Simulation summary

Task: estimate the DFT (r2SCAN) result for CsNa2Y2(BO3)(PO4)2 (Cmcm).
Answer: unit-cell volume 1104 Å³, number of atoms in the cell 76 and volume per atom 14.53 Å³

Q: What does EAM (force field) give for MoCu5 (R-3c)?
A: The unit-cell volume (hexagonal axes, 36 atoms) is 459.4 Å³.

Task: estimate the DFT (r2SCAN) result for Rb2La2Ti3O10 (I4/mmm).
Answer: unit-cell volume (Z = 2) 464.8 Å³

Task: estimate the DFT (r2SCAN) result for MgHfPt2As2 (I-42d).
Answer: unit-cell volume (Z = 4) 457.5 Å³ and volume per atom 19.06 Å³

Q: What does r²SCANh give for ordered Mg0.6Hg0.4Se (I-4m2)?
A: The unit-cell volume is 548.0 Å³ and the number of atoms in the cell is 20.

Task: estimate the DFT (r2SCAN) result for Ti16Ru15Cu (Fm-3m).
Answer: unit-cell volume 1844 Å³ and number of atoms in the cell 128

Q: What does PET-OMat-S+D3(BJ) (machine-learned potential) give for CsHgBr3 (Pm-3m)?
A: The unit-cell volume (Z = 1) is 175.9 Å³.

Task: estimate the DFT (r2SCAN) result for Y3NiPd2Al3 (P-62m).
Answer: unit-cell volume (9 atoms) 173.0 Å³

Task: estimate the hybrid DFT (HSE06) result for NaCuTiSe3 (Cmcm).
Answer: unit-cell volume (Z = 4) 496.6 Å³ and volume per atom 20.69 Å³

Q: What does mBEEF give for Ti6HfTa2In3 (Cmmm)?
A: The unit-cell volume (24 atoms) is 438.2 Å³.

Q: What does r²SCAN+U give for BaCoInO4 (P21)?
A: The unit-cell volume (Z = 4) is 369.6 Å³.

Q: What does SevenNet-0 (machine-learned potential) give for Hf3Pb (Cmcm) (remark: doubtful)?
A: The unit-cell volume is 360.2 Å³, the number of atoms in the cell is 16 and the volume per atom is 22.51 Å³.

Q: What does r²SCAN+rVV10 give for FeCoPt2 (R-3m)?
A: The unit-cell volume (hexagonal axes, 12 atoms) is 162.2 Å³ and the volume per atom is 13.52 Å³.

Task: estimate the DFT-PBEsol result for AlGa2N3 (Cm).
Answer: unit-cell volume (Z = 4) 265.6 Å³

Q: What does DFT (r2SCAN) give for AgAlGe (F-43m)?
A: The unit-cell volume is 233.1 Å³ and the number of atoms in the cell is 12.

Task: estimate the DFT-PBEsol result for Pb (Im-3m).
Answer: unit-cell volume 59.69 Å³, number of atoms in the cell 2 and volume per atom 29.84 Å³